First-principles data

At the r2SCAN level, SrAu2Sn2 (I4/mmm) shows a net magnetization of 0.00 μB per atom.

At the PBE level, trigonal Br2 Ge1 La2 (P-3m1, #164) shows a net magnetization of 0.00 μB per atom.

At the PBEsol level, rhombohedral Cd1 S1 Se1 Sn1 (R3m, #160) shows a min. optical phonon freq. at Γ (imag. as negative) of 70.31 cm-1.

At the r²SCAN+U level, Co3Si4O12 (C2) shows a formation energy from the elements of -2.33 eV atom⁻¹.

According to r²SCAN+rVV10, monoclinic C4 N4 Pb1 Ru1 (P21, #4) has a calculated density of 3.44 g cm⁻³, a decomposition energy (negative if stable) of 251 meV atom⁻¹ and a cohesive energy Ec of 5.75 eV atom⁻¹.

According to HSE06, tetragonal Cd1 Ce2 N2 Te2 (P42/nmc, #137) has a theoretical bandgap energy of 1.36 eV.

At the r²SCAN+rVV10 level, hexagonal Rb2HfBr6 (rubidium hafnium bromide) (P63mc, #186) shows a net magnetization of 0.00 μB per atom.

At the r²SCAN+rVV10 level, monoclinic Cu1 O5 Se2 (C2/c, #15) shows a calculated density of 4.62 g cm⁻³, a decomposition energy (negative if stable) of -12 meV atom⁻¹ and a cohesive energy Ec of 3.79 eV atom⁻¹.

At the r2SCAN level, a neutral O-site vacancy (site 3 of 8) in monoclinic ordered Mg0.5Zn0.5O (Cm, #8) (32-atom cell) shows a theoretical max. energy gap near EF of 1.986 eV and a theoretical gap between the highest occupied and lowest unoccupied levels of 1.986 eV. Measurements on Mg0.5Zn0.5O (alloy) find a band gap of 4.5 eV (film).

At the r2SCAN level, Mo2Ag5Zn13 (R-3m) shows an atomic volume of 14.8 Å³ per atom.

According to PET-OMAD-S (machine-learned potential), CuAu-ordered In0.5Ga0.5P (P-4m2, #115) has an atomic volume of 22.6 Å³ per atom.

At the r2SCAN level, Sr2CO4 (Pnma) shows a calculated density of 4.96 g cm⁻³, a decomposition energy (negative if stable) of 60 meV atom⁻¹ and a cohesive energy Ec of 5.77 eV atom⁻¹.